We ran r2SCAN on Ca2MnPt4Ga3 (P-4m2) and found that its Mn quadrupolar coupling magnitude is 6.41 MHz and its highest nuclear quadrupole resonance frequency of manganese is 1.92 MHz.
When C22H22O4 (P-1) is calculated with r²SCAN+rVV10, the rate of change of the band gap with pressure is -86.8 meV/GPa, the calculated V(dE_g/dV) is 1.07 eV, the calculated logarithmic volume derivative of the minimum direct bandgap is 0.54 eV and the bulk modulus (K) is 12.3 GPa.
We ran r²SCAN + SOC on Ba2BiInO6 (Fm-3m) (remark: The undoped crystal's own electrons and holes change the coefficient by 10 μV/K or more up to 10¹⁹ per cm³ at 300 K, up to 10²⁰ at 600 K and up to 10²¹ at 900 K, and the second set's often at heavier doping and lower temperature too. Those values, of which some even have their sign reversed, hang on the gap, and on giving electrons and holes the same relaxation time. r2SCAN usually makes a gap too narrow. HSE06 gives these bands a gap of 0.89 eV) and found that its undoped Seebeck coefficient at 300 K is -129 uV/K, its undoped Seebeck coefficient at 600 K is -82 uV/K and its undoped Seebeck coefficient at 900 K is -73 uV/K.
When Sr3CaSb2S (Immm) is calculated with r²SCAN+rVV10, the K0 is 40 GPa.